Simulation summary

- Au2CdHfSe2Te2 in Fmm2, no. 42, keeping the Ag2CdHfSe2Te2 lattice: HSE06 (remark: without LO-TO splitting) highest Γ-point phonon frequency 215 cm⁻¹
- GeTeSe in P1, no. 1: r²SCAN+rVV10 shifted to the HSE06 gap calculated onset energy in excess of the band gap Eg 0.08 eV, photon energy at which the direct absorption coefficient reaches 10 μm⁻¹ 1.02 eV, direct-transition absorption coefficient α(589 nm) 21 per μm, photovoltaic efficiency limit of a 0.5 μm film from direct optical transitions 21.9 %
- Ti6O in P-31c, no. 163: r2SCAN energy below which phonons contribute half of the electrical resistivity at 77 K 16 meV
- CaMgMnGa2 in P4/mmm, no. 123: PBEsol formation energy per atom -0.1 eV atom⁻¹
- Lu0.5Bi0.5VO4 in I4_1/amd, no. 141, random alloy: r2SCAN cell volume per atom 14 A^3/atom
- Rh3Pt2Ni in C2/m, no. 12: OFR2 magnetization M 0.3 μB/atom
- YTiTaO6 in P2_1/c, no. 14, (001) face: r2SCAN specific surface energy 1.2 J/m²
- Sn3Ta2O6 in P6_3/mcm, no. 193: r²SCAN+rVV10 minimum principal-axis plasma energy ħω_p,min 2.23 eV, middle principal plasma frequency normalised by the highest 1, total solar absorptance of a smooth, flat surface 36 %, luminous transmittance in daylight (10 nm film) 65 %, −ε1/ε2 at 633 nm 2.17, spectral reflectance at 633 nm 62 %